With DFT (r2SCAN), we obtain for Mg3NP (Pm-3m) a cell volume V (5 atoms) of 71.22 Å³.
With r2SCAN+rVV10, we obtain for orthorhombic ordered GeS<sub>0.5</sub>Se<sub>0.5</sub> (Pmc2<sub>1</sub>, #26) a cell volume V (8 atoms) of 178.3 Å³.
Calculations on rhombohedral YOCl with HSEsol yield a cell volume V (hexagonal axes) of 357.3 Å³ and a number of formula units Z of 6.
With DFT (r2SCAN), we obtain for cubic Mg-Ag-Cd compound MgAg<sub>2</sub>Cd (Fm-3m, #225) a cell volume V of 292.2 Å³, a number of formula units Z of 4 and a volume per atom of 18.26 Å³.
With MACE-MPA-0 (machine-learned potential), we obtain for monoclinic CuZn<sub>5</sub>O<sub>6</sub> (copper zinc oxide) (Cm, #8) a cell volume V of 296.5 Å³ and a number of formula units Z of 2.
Calculations on SO2Cl2 (Fdd2) with HSE06+D3 yield a cell volume V (Z = 8) of 860.0 Å³.
Calculations on orthorhombic ordered Cd<sub>0.2</sub>Mg<sub>0.8</sub>S<sub>0.4</sub>Se<sub>0.6</sub> (Imm2, #44) with DFT (r2SCAN) yield a cell volume V of 505.2 Å³, a number of atoms in the cell of 20 and a volume per atom of 25.26 Å³.
With DFT (PBE), we obtain for LaRu3Si2 (P6/mmm) a cell volume V (6 atoms) of 101.1 Å³ and a volume per atom of 16.85 Å³.
Calculations on orthorhombic Hf<sub>2</sub>ZrN (hafnium zirconium nitride) (Immm, #71) with DFT (r2SCAN) yield a cell volume V of 141.4 Å³ and a number of atoms in the cell of 8.
Calculations on hexagonal ordered In<sub>0.5</sub>Ga<sub>0.5</sub>Se<sub>0.5</sub>Te<sub>0.5</sub> (P-6m2, #187) with PBE+D3(BJ) yield a cell volume V of 237.9 Å³, a number of atoms in the cell of 8 and a volume per atom of 29.74 Å³.
Calculations on BiCdO2I (Cmcm) with r2SCAN+D4 yield a cell volume V of 416.6 Å³ and a number of formula units Z of 4.
Calculations on monoclinic Sn<sub>2</sub>Ta<sub>2</sub>O<sub>7</sub> (tin tantalum oxide) (C2/m, #12) with DFT (r2SCAN) yield a cell volume V of 307.6 Å³ and a number of atoms in the cell of 22.